Simulation summary

At the r2SCAN meta-GGA level, the palladium silicide Pd₂Si in Pnma shows a unit cell volume (Z = 4) of 170.4 Å³.
According to DFT (PBEsol), the strontium scandium copper telluride SrScCuTe₃ in Cmcm has a cell volume of 641.9 Å³ and a number of formula units Z of 4.
At the r2SCAN meta-GGA level, the titanium vanadium iridium oxide TiVIr₂O₈ in Immm shows a unit-cell volume (Z = 2) of 250.0 Å³.
According to DFT (PBEsol), ordered Rb₀.₅K₀.₅S₃ in C2/m has a volume of the unit cell (16 atoms) of 433.4 Å³.
According to r2SCANh, ZnSiO₃ in R3c has a unit cell volume (hexagonal axes, Z = 6) of 249.6 Å³.
According to DFT (PBEsol), nickeline (NiAs) in P6₃/mmc has a volume of the unit cell (4 atoms) of 55.62 Å³.
At the r2SCAN+U level, Na4MnOF4 in P4/nmm shows a volume of the unit cell of 235.2 Å³ and a number of atoms in the cell of 20.
According to rev-vdW-DF2, Mn2AsCl in P4mm has a volume of the conventional unit cell (4 atoms) of 81.16 Å³.
At the r2SCAN+U level, the rubidium nickel fluoride Rb₂NiF₅ in P4/mmm shows a volume of the conventional unit cell of 143.8 Å³, a number of formula units Z of 1 and a volume per atom of 17.98 Å³.
According to DFT-LDA, anti-CdI2-type Ti₂O has a conventional cell volume (3 atoms) of 34.83 Å³.
At the r2SCAN meta-GGA level, HfNiGeSi in P4/nmm shows a unit-cell volume of 122.2 Å³ and a number of atoms in the cell of 8.
According to r2SCAN meta-GGA, the Sr-Rh-Ga-Sn compound SrRh₂GaSn in P4/nmm has a unit cell volume of 206.2 Å³ and a number of formula units Z of 2.
At the r2SCAN meta-GGA level, the Fe-Ni-Pt compound Fe₄NiPt₅ in P4/mmm shows a unit cell volume of 137.4 Å³ and a number of atoms in the cell of 10.
At the r2SCAN meta-GGA level, the Li-Lu-Ni-Sn compound LiLuNiSn in F-43m shows a conventional cell volume of 265.1 Å³, a number of formula units Z of 4 and a volume per atom of 16.57 Å³.
At the r2SCANh level, the lanthanum copper manganese sulfide La₄Cu₆MnS₁₀ in P-1 shows a unit cell volume of 407.4 Å³ and a number of atoms in the cell of 21.
According to DFT (PBEsol), NiAs-type CrSb has a unit cell volume (Z = 2) of 77.68 Å³.